Bi2O5Ti (Cmc2_1), bands: hse06, direction: fastest, kelvin: 600, field: 100, length: 50, mass: 0.53, alpha: 0.08 by ensemble Monte Carlo (on r2SCAN's valleys corrected by HSE06, with an input set by hand) (remark: with an input chosen by hand) => peak electron drift velocity at 600 K 0.809 10⁷ cm/s, field strength at which the electron drift velocity rises to 90% of its maximum (T = 600 K) 630 kV/cm, electron drift velocity vd (E = 100 kV/cm, T = 600 K) 0.15 10⁷ cm/s, mean electron energy ⟨E⟩ (F = 100 kV/cm, T = 600 K) 0.085 eV, average electron transit velocity for the first 50 nm traveled in a 100 kV/cm field at 600 K 0.15 10⁷ cm/s, Monte Carlo electron mobility along the field at 600 K 16 cm2/V·s